According to DFT (PBEsol), TiTa2Ge6 (space group C222) has a unit-cell volume (Z = 2) of 281.8 Å³ and a volume per atom of 15.66 Å³. According to r²SCAN+U, Ba3CrHf2O9 (space group C2/m) has a unit-cell volume of 409.8 Å³ and a number of formula units Z of 2. At the DFT (r2SCAN) level, PbScAuSe3 (space group #11) shows a unit-cell volume of 290.1 Å³ and a number of atoms in the cell of 12. According to DFT (r2SCAN), MgCN2 (space group R-3m) has a unit-cell volume (hexagonal axes, Z = 3) of 86.29 Å³ and a volume per atom of 7.191 Å³.